Computed values

| Crystal | Space group | Theory | Elastic constant C11 [GPa] | Elastic constant C12 [GPa] | Elastic constant C13 [GPa] | Elastic constant C33 [GPa] | Elastic constant C44 [GPa] | Elastic constant C14 [GPa] |
|---|---|---|---|---|---|---|---|---|
| BaCu4P10 | R3m | DFT-r2SCAN | 142 | 43.9 | 50.2 | 180 | 49.1 | 18.9 |